Simulation summary

crystal & space group & method & epitaxial strain on silicon (111) at the optimal symmetry-conserving lattice match [%] & MCIA on the silicon (111) substrate for mismatch up to 2% [Å²] & misfit strain ε on Si(111) (optimal simple match with symmetry preserved) [%] & in-plane strain for the best simple epitaxial match to the silicon (111) substrate [%] \\
\hline
Sr$_3$Lu$_4$O$_9$ (strontium lutetium oxide) & R32, #155 & r²SCAN & 13.7 & 90 & 13.7 & 13.7 \\